Q: What does PBEsol give for Nb6 Ru1 Sn1 (Pm-3, #200)?
A: The density of states within about 0.2 eV of the Fermi energy is 0.877 states/eV per atom, the modulus of rigidity (Hill average) is 83.62 GPa, the Hill-averaged Young's modulus is 220.0 GPa, the C11 is 360.9 GPa, the C12 is 117.5 GPa and the C44 is 64.79 GPa.

Q: What does r2SCAN+rVV10 give for Tl3NpCl6 (P21/c)?
A: The ΔHf is -1.70 eV per atom.

Task: estimate the r2SCAN result for S8 Ta4 V1 (P63/mmc, #194).
Answer: shear elastic modulus 68.8 GPa, Young modulus 164 GPa, Poisson's ratio 0.20, ρ 7.29 g/cm3, bulk modulus B 86.2 GPa and A^U 0.33

Task: estimate the HSE06 result for Bi1 O7 Sr4 (P21, #4).
Answer: calculated smallest direct gap 2.40 eV and bandgap calculated with spin–orbit coupling (SOC) 2.39 eV

Q: What does r2SCAN+rVV10 give for Cs2AgNbS4 (Fddd)?
A: The mean energy of the filled sulfur 3p states measured from the valence band edge is -1.90 eV.

Q: What does PBEsol give for Cd2 S4 Se3 Zn5 (R3m, #160)?
A: The ΔHf is -0.68 eV per atom.

Q: What does r2SCAN+U give for CsMnCr2O8 (P-1)?
A: The largest on-site spin moment (sphere-integrated) is 3.26 μB.

Q: What does r2SCAN+rVV10 give for Bi2 C3 In2 Zr4 (P-3m1, #164)?
A: The ρ is 7.97 g/cm3, the decomposition energy (negative if stable) is 32 meV atom⁻¹, the cohesive energy Ec is 5.90 eV per atom and the density of states at the Fermi level is 0.31 per eV per atom.